According to r2SCAN+rVV10, HgUO₂(TeO₃)₂ [C2/m, No. 12] has an exfoliation energy of 42.7 meV/Å², an exfoliation energy of 115 meV/atom and a layer ionisation energy of 5.72 eV. At the r2SCAN+rVV10 level, PdSn₄Se₃ [Pm, No. 6] shows an exfoliation energy of 31.6 meV/Å², an exfoliation energy of 66 meV/atom, an exfoliation energy from a better stacking of 33.6 meV/Å², a layer states at Fermi level of 0.20 per eV per atom and a layer step in vacuum level of 0.73 eV.